| formula | symmetry | case | theory | effective mass m* of electrons along the axis of smallest mass from the HSE06 hybrid functional [m0] | HSE06 conduction-band effective mass in the heavy-mass direction [m0] | assured electron density-of-states effective mass (HSE06) [m0] | HSE06 conduction-band complexity factor | assured Fermi surface complexity factor for electrons from HSE06 | minimum same-k energy spacing from the lowest conduction band to the next near the conduction band minimum in HSE06 [eV] |
|---|---|---|---|---|---|---|---|---|---|
| In2BaP2 | No. 194 | carriers: electrons | HSE06 | 0.16 | 0.19 | 0.11 | 0.9 | 0.9 | 0.01 |